First-principles data

| crystal | space group | theory | result |
|---|---|---|---|
| Ag1 Bi6 S9 | C2/m | r²SCAN+rVV10 | elastic constant (C46) 0.7 GPa |
| Mo4InAlC2 | P-6m2 | r2SCAN | elastic constant (C11) 323 GPa; elastic constant (C12) 95.4 GPa; elastic constant (C13) 145 GPa; elastic constant (C33) 337 GPa; elastic constant (C44) 114 GPa |
| half-Heusler VCoSn | - | r2SCAN | elastic constant (C11) 285 GPa; elastic constant (C12) 102 GPa; elastic constant (C44) 49.5 GPa |
| Ag6 Co1 F12 | P-1 | r²SCAN+U | elastic constant (C45) 1.6 GPa; elastic constant (C46) 2.2 GPa; elastic constant (C56) 0.7 GPa |
| Ga1 In1 Mg1 Se4 | I-4 | r²SCAN+rVV10 | elastic constant (C16) -0.5 GPa |
| C2 Lu1 O6 Tl1 | C2/c | r2SCAN | elastic constant (C11) 96.5 GPa; elastic constant (C12) 83.7 GPa; elastic constant (C13) 20.4 GPa; elastic constant (C22) 153 GPa; elastic constant (C23) 6.6 GPa; elastic constant (C33) 58.0 GPa |
| Bi3 F1 O14 Se5 | P21 | r2SCAN | elastic constant (C11) 69.0 GPa; elastic constant (C12) 19.2 GPa; elastic constant (C13) 20.6 GPa; elastic constant (C22) 56.7 GPa; elastic constant (C23) 15.5 GPa; elastic constant (C33) 45.5 GPa |
| Er1 Si1 | Cmcm | r2SCAN | elastic constant (C11) 179 GPa; elastic constant (C12) 45.6 GPa; elastic constant (C13) 74.1 GPa; elastic constant (C22) 223 GPa; elastic constant (C23) 27.5 GPa; elastic constant (C33) 198 GPa |